Simulation summary

Cs₂GeCl₆ (Fm-3m) / rev-vdW-DF2 / mass per unit volume 3.45 g/cm³ / decomposition energy (negative if stable) -72 meV atom⁻¹; vs measured: density = 3.45 g/cm³ ((NH4)2PtCl6 type, single crystal)
AgTe₃ (P2₁2₁2) / r2SCAN / mass per unit volume 5.94 g/cm³ / decomposition energy (negative if stable) 59 meV atom⁻¹ / energy of cohesion 2.40 eV per atom / DOS at E_F 0.29 per eV per atom
MgTiN₂ (I4₁/amd), treated as non-magnetic / r2SCAN / mass per unit volume 4.29 g/cm³ / energy of cohesion 5.52 eV per atom
Re₆BeB₂ (I4/mcm) / r2SCAN / mass per unit volume 18.16 g/cm³ / decomposition energy (negative if stable) 22 meV atom⁻¹ / energy of cohesion 7.09 eV per atom / DOS at E_F 0.42 per eV per atom
K₂Ag₄Se₃ (P-4m2) / PBE / mass per unit volume 3.08 g/cm³ / energy of cohesion 2.64 eV per atom
AgTmGe₂S₄ (Cm) / r2SCAN+rVV10 / mass per unit volume 5.53 g/cm³ / decomposition energy (negative if stable) 58 meV atom⁻¹
NaCrCl₃ (C222₁) / r2SCAN+U / mass per unit volume 2.48 g/cm³ / decomposition energy (negative if stable) 48 meV atom⁻¹
InTaF6 (R-3) / r2SCAN / mass per unit volume 4.47 g/cm³ / energy of cohesion 5.07 eV per atom
LaAsS (Pnma) / r2SCAN+D4 / mass per unit volume 5.72 g/cm³ / decomposition energy (negative if stable) -97 meV atom⁻¹ / DOS at E_F 0.00 per eV per atom
La₃Au₃Sb₄ (I-43d) / r2SCAN / mass per unit volume 9.32 g/cm³ / decomposition energy (negative if stable) -69 meV atom⁻¹ / energy of cohesion 4.31 eV per atom
PuZn₂ (Fd-3m) / r2SCAN / mass per unit volume 11.04 g/cm³ / decomposition energy (negative if stable) 41 meV atom⁻¹ / energy of cohesion 2.34 eV per atom / DOS at E_F 0.71 per eV per atom; vs measured: density = 10.54 g/cm³ (Cu2Mg type, X-ray density)
LaMgCo4 (F-43m) / r2SCAN / mass per unit volume 7.25 g/cm³ / decomposition energy (negative if stable) 147 meV atom⁻¹ / energy of cohesion 4.00 eV per atom / DOS at E_F 1.22 per eV per atom
Li₄MoPdSi₂ (P-4m2) / PBEsol / mass per unit volume 4.37 g/cm³ / DOS at E_F 0.34 per eV per atom
BaSbS₂F (P2₁) / r2SCAN+rVV10 / mass per unit volume 4.45 g/cm³ / decomposition energy (negative if stable) 7 meV atom⁻¹ / energy of cohesion 4.41 eV per atom
Nb₃AsSe₃ (P6₃/m) / r2SCAN / mass per unit volume 6.44 g/cm³ / decomposition energy (negative if stable) 3 meV atom⁻¹ / energy of cohesion 5.21 eV per atom / DOS at E_F 0.53 per eV per atom
Mg2Cd3Te5 (R3m) / r2SCAN / mass per unit volume 4.90 g/cm³ / decomposition energy (negative if stable) 0 meV atom⁻¹ / energy of cohesion 2.56 eV per atom